Calculated properties

bcc tungsten by r2SCAN => unit cell volume 31.94 Å³, number of atoms in the cell 2
Lu12Y11MoO26(O2)11 in Cm by HSEsol => unit cell volume 1748 Å³, number of atoms in the cell 144
Nb14S5 in Pnma by r2SCAN => unit cell volume 1250 Å³, number of atoms in the cell 76
TlPd3O4 in Fm-3m by r2SCAN => unit cell volume (64 atoms) 890.2 Å³, volume per atom 13.91 Å³
V2WSi6 in C222 by r2SCAN => unit cell volume 230.5 Å³, number of atoms in the cell 18
Rh7Ir3 in C2/m by r2SCAN => unit cell volume (Z = 2) 277.0 Å³
Fe (iron) in Fm-3m by LDA (remark: doubtful) => unit cell volume (4 atoms) 38.59 Å³
NiAl6Ge2 in P-62m by r2SCAN => unit cell volume (Z = 1) 142.9 Å³
AgCd3Cl8 in C2/m by r2SCAN+rVV10 => unit cell volume (Z = 2) 582.5 Å³
K2As3 in Fddd by r2SCAN => unit cell volume (Z = 16) 2555 Å³, volume per atom 31.94 Å³
VSi in Amm2 by PBE => unit cell volume (4 atoms) 52.83 Å³
Ge3Si in R3m by PET-OMat-S (machine-learned potential) => unit cell volume (hexagonal axes) 274.6 Å³, number of formula units Z 3
Zr3S2Se4 in P3m1 by r2SCAN+D3(BJ) => unit cell volume (9 atoms) 221.2 Å³, volume per atom 24.58 Å³
InScB2P4 in I-42m by BEEF-vdW => unit cell volume 277.9 Å³, number of formula units Z 2
Cu2CoTeO6 in I2_12_12_1 by r2SCAN+U => unit cell volume (80 atoms) 879.2 Å³
wurtzite gallium antimonide in P6_3mc by WC => unit cell volume 114.3 Å³, number of atoms in the cell 4